Simulation summary

Within DFT-r2SCAN, interstitial copper in amorphous O66.67Zr33.33 (mean over sites, Fermi level at the valence band's top, against fcc Cu) (remark: the same calculation in HSE06 failed its lab check; a learned potential made the glass) is found to have a defect formation enthalpy in charge state +3 of -2.93 eV, a defect formation enthalpy in charge state +2 of -2.54 eV, a defect formation enthalpy in charge state +1 of -1.24 eV, a defect formation enthalpy in charge state 0 of 2.42 eV and a defect formation enthalpy in charge state -1 of 5.64 eV.
Within DFT-r2SCAN, Se on In's site in amorphous In2O3 (mean over sites, Fermi level at the valence band's top, against trigonal Se and tetragonal In) (remark: the same calculation in HSE06 failed its lab check; a learned potential made the glass) is found to have a defect formation enthalpy in charge state +3 of 1.37 eV, a defect formation enthalpy in charge state +2 of 1.93 eV, a defect formation enthalpy in charge state +1 of 1.80 eV and a defect formation enthalpy in charge state 0 of 4.01 eV.
Interstitial carbon in amorphous O57.14Al28.57Mg14.29 (mean over sites, Fermi level at the valence band's top, against graphite) was studied in DFT-r2SCAN (remark: the same calculation in HSE06 failed its lab check; a learned potential made the glass), where its defect formation enthalpy in charge state -3 equals 14.19 eV.
Interstitial Cl in amorphous Hf2Si2O5N2 (mean over sites, Fermi level at the valence band's top, against Cl2 molecules) was studied in DFT-HSE06 (remark: this method failed its lab check in oxides; a learned potential made the glass), where its defect formation enthalpy in charge state +1 equals -0.61 eV, its defect formation enthalpy in charge state 0 equals 0.82 eV and its defect formation enthalpy in charge state -1 equals 2.03 eV.
La on Al's site in amorphous Al2SiO5 (mean over sites, Fermi level at the valence band's top, against double hcp La and fcc Al) was studied in DFT-r2SCAN (remark: the same calculation in HSE06 failed its lab check; a learned potential made the glass), where its defect formation enthalpy in charge state +1 equals -0.63 eV, its defect formation enthalpy in charge state 0 equals -0.77 eV and its defect formation enthalpy in charge state -1 equals 3.72 eV.